Simulation summary

| Crystal | Space group | Functional | 633 nm reflectivity contrast between light polarizations [points] | Color coordinate difference a* − b* |
|---|---|---|---|---|
| ScHf₂N₃ | Immm | r²SCAN | 3 | -43.7 |